Simulation summary

## Sr2RhIr3(0001) slab (R-3m, No. 166)
r²SCAN results
E_surf: 1.20 J m⁻²